compound & symmetry & method & remark & magnetic moment [μB per formula unit] \\
\hline
VMoI6 & P-31m & HSE06 & another spin order may be lower & 5.00 \\
K3PdH5 & P4/mbm & PBE & - & 0.00 \\
PdCd2In & F-43m & r2SCAN & - & 0.00 \\
Cu2Th3S7 & P63 & r2SCAN & - & 0.00 \\
CuIn2SnO6 & P-6m2 & PBEsol & another spin order may be lower & 1.04 \\
BaPd2Zn & R-3m & r2SCAN & - & 0.00 \\
Cs3RbV2F12 & P-4m2 & PBE+U & another spin order may be lower & 2.00 \\
CaAlGe3 & P4/nmm & r2SCAN & - & 0.00 \\